Calculations on MgLa$_2$HfO$_6$ [C2/m, #12] with DFT-r2SCAN yield a unit cell volume of 262.1 Å³ and a number of atoms in the cell of 20.
Calculations on Ca3Bi2Te6 [R-3m] with r2SCAN+rVV10 yield a unit cell volume (hexagonal axes, 33 atoms) of 1109 Å³ and a volume per atom of 33.60 Å³.
With DFT-PBEsol, we obtain for gallium [Cmce, #64] a unit cell volume (8 atoms) of 155.1 Å³.
Calculations on ZrMn6AlIn3Sn2 [P-6m2] with PET-OMat-S (machine-learned potential) yield a unit cell volume of 222.4 Å³ and a number of formula units Z of 1.
With DFT-r2SCAN, we obtain for NaSnSb [R3m, #160] a unit cell volume (hexagonal axes, 9 atoms) of 287.9 Å³.
Calculations on Ag$_4$LiZn$_3$ [Im$\bar{3}$m, #229] with PET-OMat-S (machine-learned potential) yield a unit cell volume (16 atoms) of 255.9 Å³.
Calculations on CoRh$_5$Ir$_2$ [I4/mmm, #139] with DFT-r2SCAN yield a unit cell volume (Z = 2) of 217.4 Å³ and a volume per atom of 13.59 Å³.
Calculations on AgSe [F$\bar{4}$3m, #216] with PBE+D4 yield a unit cell volume of 205.1 Å³ and a number of formula units Z of 4.